Computed values

With r2SCAN+rVV10, we obtain for AlSnAsO4 (space group P-1) a cell volume of 391.7 Å³ and a number of formula units Z of 4.

Calculations on L12 CdPt₃ with PBEsol yield a volume of the unit cell (4 atoms) of 62.93 Å³.

With rev-vdW-DF2, we obtain for Ir3Te4 (space group R-3m) a cell volume V (hexagonal axes, Z = 3) of 492.2 Å³ and a volume per atom of 23.44 Å³.

With r2SCAN, we obtain for intermetallic NbRuAl (space group Amm2) a cell volume V of 371.8 Å³ and a number of formula units Z of 8.

With MACE-MPA-0 (machine-learned potential), we obtain for lead zirconium titanium oxide (Pb₂ZrTiO₆) (space group P4mm) a unit cell volume (10 atoms) of 143.1 Å³.

With PET-OMat-S (machine-learned potential), we obtain for Fe5Ni7 (space group Cmmm) a volume of the unit cell of 267.5 Å³ and a number of atoms in the cell of 24.

Calculations on iridium osmium telluride (IrOs₂Te₆) (space group Pnma) with r2SCAN yield a volume of the conventional unit cell (Z = 8) of 1710 Å³.

Calculations on Co3GaB (space group Pm-3m) with r2SCAN yield a cell volume V (5 atoms) of 53.15 Å³.

Calculations on HfAc₂N₂Se₂ (space group I4/mmm) with revTPSS yield a unit cell volume (Z = 2) of 296.5 Å³.

With r2SCAN, we obtain for PdSeS (space group P2₁2₁2₁) a unit-cell volume (Z = 4) of 259.4 Å³ and a volume per atom of 21.62 Å³.

With r2SCAN, we obtain for actinium zinc oxide (Ac₂ZnO₄) (space group P4₂/ncm) a unit cell volume (28 atoms) of 420.3 Å³.

With PET-OMat-S (machine-learned potential), we obtain for AgGaSe2 (space group P42/m) a volume of the conventional unit cell of 274.1 Å³, a number of atoms in the cell of 8 and a volume per atom of 34.27 Å³.

Calculations on sodium molybdenum chloride (Na₂MoCl₆) (space group P3̄1m) with PBEsol yield a conventional cell volume of 215.5 Å³ and a number of atoms in the cell of 9.

With r2SCAN+U+rVV10, we obtain for rubidium manganese bromide (RbMnBr₃) (space group P6₃/mmc) a cell volume V of 305.7 Å³ and a number of atoms in the cell of 10.

With r2SCAN, we obtain for scandium telluride (Sc₃Te) (space group Cmcm) a unit cell volume of 379.8 Å³, a number of atoms in the cell of 16 and a volume per atom of 23.74 Å³.

Calculations on TlAsSe2 (space group P21/c) with PBE0 (remark: it relaxed far from the starting structure) yield a unit cell volume (Z = 16) of 1964 Å³.